DFT results

formula & symmetry & theory & result \\
\hline
Sc2Be2P & R-3m & r2SCAN meta-GGA & conventional cell volume (hexagonal axes) 229.2 Å³; number of atoms in the cell 15 \\
NiAl3O6 & P1 & r²SCAN+U & conventional cell volume (10 atoms) 86.80 Å³; volume per atom 8.680 Å³ \\